Simulation summary

formula  space group  system  method  remark  result
HfTiGe2C4  P3m1  -  AM05  -  volume 13.3 Å³/atom
orthorhombic AsMoP3Ta3  #38  neutral vacant Ta site (next to 2 As and 4 P), 24-atom host supercell, chemical potentials taken from the elemental phases  r2SCAN  -  defect formation energy 3.64 eV
Ba12Sr6Mg  R-3  -  r2SCAN  -  nearest neighbours (Sr–Mg) 4.00 Å; nearest neighbours (Ba–Mg) 4.22 Å; nearest neighbours (Ba–Ba) 4.26 Å
orthorhombic N3Sr3W  #63  -  r2SCAN  -  electrons per atom (filled shells, W 5d) 4.1; band centre from the Fermi level (filled shells, W 5d) -4.23 eV; electrons per atom (filled shells, N 2p) 4.4; band centre from the Fermi level (filled shells, N 2p) -4.15 eV
monoclinic ordered CuGaTe1.5Se0.5  #5  -  r2SCAN+rVV10  -  mean Bader charge (Cu) 0.26 e; mean Bader charge (Ga) 0.77 e; mean Bader charge (Te) -0.44 e; mean Bader charge (Se) -0.73 e
orthorhombic IrRhRuTi  #47  -  r2SCAN  -  elastic constant (C44) 199 GPa; elastic constant (C55) 196 GPa; elastic constant (C66) 187 GPa
monoclinic B2Li3O6Y  #14  -  r2SCAN  -  vibrational free energy (50 K) 96 meV/atom; vibrational free energy (100 K) 96 meV/atom; vibrational free energy (200 K) 90 meV/atom; vibrational free energy (298 K) 78 meV/atom; vibrational free energy (600 K) 13 meV/atom; vibrational free energy (1000 K) -126 meV/atom
rhombohedral PtSrZn2  #166  -  r2SCAN  -  colour CIELAB (L*) 82; colour CIELAB (a*) -1; colour CIELAB (b*) 13; colour CIELAB (C*) 13
rhombohedral AgBaF6  #166  -  PET-MAD-S 1.6 (machine-learned potential)  -  lowest optical phonon at the zone centre (negative if imaginary) -61.94 cm⁻¹
KBiP2S6  P21  -  r2SCAN  -  mean on site force constant (K) 23 N/m; mean on site force constant (Bi) 81 N/m; mean on site force constant (P) 376 N/m; mean on site force constant (S) 143 N/m
rhombohedral ordered Ga0.6In0.4As0.8Sb0.2  #160  -  r2SCAN  -  lowest optical phonon at the zone centre (negative if imaginary) 30.53 cm⁻¹; mean lattice thermal conductivity at 300 K 10.84 W/(m K); lattice thermal conductivity across the c axis at 300 K 12.79 W/(m K); mean lattice thermal conductivity at 300 K with a single isotope of each element 10.93 W/(m K)
hexagonal Sb2Te  #164  -  r2SCAN + spin-orbit coupling  The undoped crystal's own electrons and holes change the coefficient by 10 μV/K or more up to 10¹⁹ per cm³ at 300 K, up to 10²⁰ at 600 K and up to 10²⁰ at 900 K, and the second set's often at heavier doping and lower temperature too. Those values, of which some even have their sign reversed, hang on the gap, and on giving electrons and holes the same relaxation time. r2SCAN usually makes a gap too narrow  undoped conductivity over relaxation time (a, 300 K) 3.9 ×10¹⁸ per Ω m s; undoped conductivity over relaxation time (a, 600 K) 14 ×10¹⁸ per Ω m s; undoped conductivity over relaxation time (a, 900 K) 26 ×10¹⁸ per Ω m s; undoped conductivity over relaxation time (c, 300 K) 2.6 ×10¹⁸ per Ω m s; undoped conductivity over relaxation time (c, 600 K) 8.1 ×10¹⁸ per Ω m s; undoped conductivity over relaxation time (c, 900 K) 15 ×10¹⁸ per Ω m s